DFT (PBE) run on body-centered cubic titanium finished: volume of the unit cell = 34.52 Å³, number of atoms in the cell = 2
rev-vdW-DF2 run on AlInGa4Te3S3 in Cm finished: volume of the unit cell = 629.1 Å³, number of atoms in the cell = 24